Simulation summary

elemental selenium in R-3m by HSE06+D3(BJ) -> unit-cell volume (hexagonal axes, 6 atoms) 144.6 Å³, volume per atom 24.09 Å³
WHfEuKO6 in F-43m by PET-OMat-S (machine-learned potential) -> unit cell volume (40 atoms) 544.4 Å³
chalcopyrite copper aluminium ditelluride by r2SCAN -> cell volume 438.6 Å³, number of atoms in the cell 16, volume per atom 27.41 Å³
PbBaSO6 in P312 by HSE06 -> cell volume V 130.4 Å³, number of atoms in the cell 9, volume per atom 14.49 Å³
Re3V in Cmmm by PET-OMat-S (machine-learned potential) -> unit-cell volume (8 atoms) 117.7 Å³
Ca2EuLa3Zn3In3 in Imm2 by HSE06 -> unit cell volume 693.0 Å³, number of formula units Z 2
HgCu2SiSe4 in I-42m by rev-vdW-DF2 -> unit cell volume 372.4 Å³, number of atoms in the cell 16, volume per atom 23.27 Å³
SnTi2O6 in C222 by MACE-MPA-0 (machine-learned potential) -> unit cell volume (Z = 2) 385.7 Å³